Au2PaSn (Fm-3m, No. 225); GGA-PBEsol; net spin moment: 0.00 μ_B/atom
Ag3CuIn4Te8 (P-4), electrons; HSE06 + SOC; maximum power factor per unit relaxation time (PF/τ) at 300 K: 1.1 ×10¹⁰ W/(m K² s); maximum power factor per unit relaxation time (PF/τ) at 600 K: 4.1 ×10¹⁰ W/(m K² s); maximum power factor per unit relaxation time (PF/τ) at 900 K: 12 ×10¹⁰ W/(m K² s)
As4Ga2In3P (Cm, No. 8); PET-OMAD-S (machine-learned potential); lowest zone-center optical phonon frequency (negative if imaginary): 47.07 cm⁻¹
PSb3Sc8Te4 (R-3m, No. 166); r²SCAN; N(EF): 0.58 per eV per atom
As4Ga6PSb (P3m1, No. 156); PET-OMat-S (machine-learned potential) (remark: without LO-TO splitting); top zone-centre optical mode: 329 cm⁻¹
Ge4PbSe5 (Immm, No. 71); r²SCAN (remark: doubtful: the gap is so narrow that the bands may be crossed or inverted); theoretical lowest direct bandgap: 0.089 eV
Cl5CoCu2 (Cm, No. 8); r2SCAN+U+rVV10; N(EF): 0.032 per eV per atom
C10H10N4NiS4 (C2/c); r2SCAN + SOC; SOC-corrected r2SCAN band gap: 1.13 eV
LaMg2Sn (P4/mmm, No. 123); r²SCAN; volume per atom: 26.9 Å^3/atom
Ca2CuMg2P3 (P63/mmc, No. 194); HSE; high-frequency dielectric constant: 7.97; index of refraction (n): 2.82; birefringence δ: 0.069; optical reflectivity at photon energies below Eg: 0.227; electronic dipole polarizability: 27.0 Å³ per formula unit
Ag2In3Sr3 (Cmcm, No. 63); r²SCAN; strontium 4d density of states at the Fermi energy per eV per strontium atom: 0.60; silver 4d density of states at the Fermi energy per eV per silver atom: 0.063; indium 5s density of states at the Fermi energy per eV per indium atom: 0.034; indium 5p density of states at the Fermi energy per eV per indium atom: 0.94
γ-In2Se3 (P61); r2SCAN and r2SCAN+rVV10 (remark: signs depend on the cell's orientation); r33^el: 1.85 pm/V; r13^el: -0.54 pm/V; r51^el: -0.55 pm/V; r41^el: 0.00 pm/V
CePbRb2S4 (P2/m, No. 10); r2SCAN+rVV10; me*[010]: 6.5 m_e
Ag2HgO4Si (I-4, No. 82); r²SCAN; E_form: -1.22 eV/atom
beta-Si3N4 (P63/m), Hf on Si's site next to Hf on Si's site; r²SCAN (remark: some electrons of Hf_Si–Hf_Si(-3) may be the host's own; some electrons of Hf_Si(-2) may be the host's own); binding energy of the complex (positive means attraction) for (Hf_Si-Hf_Si)^3- from Hf_Si^2- + Hf_Si^-: -0.07 eV
Zn2PtO4 (P2/c); HSE; theoretical electronic band gap: 2.95 eV
Al2NbO8Ta (P2, No. 3); GGA-PBEsol; longitudinal wave velocity of the polycrystalline aggregate: 7.448 km/s; shear sound speed (polycrystalline): 3.972 km/s; Debye temperature ΘD from the average sound velocity: 612.4 K
BaCuScSeTe2 (Cmcm, No. 63), substitutional magnesium impurity at the scandium site (MgSc); HSE; (0/-) acceptor level above the valence band: 0.01 eV; (0/-) acceptor level below the conduction band: 1.00 eV
CsF5Rb4 (C2/m, No. 12); HSE; theoretical electronic band gap: 7.51 eV
GeSn8C3 (P3m1); PET-OMAD-S (machine-learned potential); volume per atom: 22.3 Å^3/atom
PtRhV2 (Cmmm, No. 65); r²SCAN; shear modulus G: 117 GPa; E: 298 GPa; Poisson's ratio: 0.28; theoretical density: 12 g/cc; bulk modulus: 222 GPa; AU: 1.1
C10H11N3O3 (Cc, No. 9); r2SCAN+rVV10; E_form: -0.18 eV/atom
Fr5H6K (C2/m, No. 12); r2SCAN+rVV10; E_above_hull: 13 meV per atom; theoretical density: 5.18 g/cc; DFT+SOC formation energy: -0.232 eV/atom
Co5Ge6NiZr (Cmm2, No. 35), under biaxial strain of -2% in the (010) plane; MACE-MPA-0 (machine-learned potential); strain energy per atom: 12.98 meV per atom; average in-plane stress (tensile positive): -8.107 GPa